DFT results

When Tb6IrSe5 [C2/m] is calculated with isotropic Eliashberg theory in r2SCAN, the superconducting temperature by isotropic Eliashberg theory is 0.9 K.
We ran r2SCAN on a monoclinic Ni3SiB(20-1) slab [C2/m] (spin-paired calculation) and found that its work function is 4.80 eV.
We ran r2SCAN+rVV10 on Ta0.63Ti0.37O2.315 glass (remark: a learned potential made the glass) and found that its electronic dielectric constant is 4.59 and its static dielectric constant is 21.5.
When triclinic C9H10ClNO3S [P-1] is calculated with r2SCAN+rVV10, the nearest neighbours (H–N) is 1.02 Å, the nearest neighbours (C–H) is 1.08 Å, the nearest neighbours (C–O) is 1.22 Å, the nearest neighbours (C–C) is 1.38 Å, the nearest neighbours (O–S) is 1.43 Å and the nearest neighbours (C–Cl) is 1.79 Å.
When a bcc W(110)/Bi2Sn2O7(110) Schottky contact is calculated with r2SCAN+rVV10 with HSE06 band edges (remark: this method failed a lab check: a barrier's change between two metals on one substrate), the hole barrier is 2.71 eV.
We ran PBEsol on cubic ZrBi [P213] and found that its Poisson's ratio (Hill average) is 0.281, its longitudinal speed of sound in a polycrystal is 4.039 km/s, its transverse speed of sound in a polycrystal is 2.230 km/s and its elastic Debye temperature is 257.3 K.
We ran r2SCAN on monoclinic MgTiSiO5 [Cc] and found that its largest shear thickness coupling k2 is 28.7 %, its largest clamped film e31f is 5.17 C/m² and its largest harvesting figure is 42.1 GPa.
When orthorhombic Ca5Al2P6 [Pbam] is calculated with r2SCAN, the energy above hull is 12 meV/atom, the cohesive energy is 4.13 eV/atom and the density is 2.56 g/cm³.